Formula & Symmetry & Case & Theory & Magnetic moment [μB/atom] \\
\hline
NaNiBi & Pnma & - & DFT-r2SCAN & 0.0 \\
cubic Fe1 Mn1 Ru1 V1 & #216 & - & DFT-r2SCAN & 0.0 \\
CsK2NaGe2Si2 & Pnma & - & DFT-r2SCAN & 0.0 \\
PbMn2Cl6 & P-31m & +1% uniaxial strain along [0001] & DFT-PBEsol & 1.1 \\
tetragonal Co1 La1 Mg1 Y2 & #123 & - & DFT-r2SCAN & 0.1 \\
rhombohedral K1 Li6 O6 Pt1 & #166 & - & DFT-r2SCAN & 0.1 \\
monoclinic Ag2 Co2 Cu1 Ru1 & #12 & - & DFT (LDA) & 0.8 \\
orthorhombic Fe24 Ni23 Y1 & #69 & - & DFT-PBEsol & 1.6 \\
Cs2KMoBr6 & Fm-3m & on the lattice of Cs2KMoCl6 & DD-r²SCANH & 0.3 \\
orthorhombic Ni14 Pt1 Zn1 & #38 & - & DFT-r2SCAN & 0.6 \\